[MACE-MPA-0 (machine-learned potential)] Ca2TiBiO6 (R3): volume of the unit cell (hexagonal axes) = 416.2 Å³, number of atoms in the cell = 30, volume per atom = 13.87 Å³
[r2SCAN+rVV10] TlNaTe2 (I4/m): volume of the unit cell (Z = 8) = 992.3 Å³
[DFT-r2SCAN] PtRhMo2 (Pmm2): volume of the unit cell = 59.16 Å³, number of atoms in the cell = 4
[DFT-r2SCAN] UAl3Si (P2/m): volume of the unit cell (10 atoms) = 183.0 Å³, volume per atom = 18.30 Å³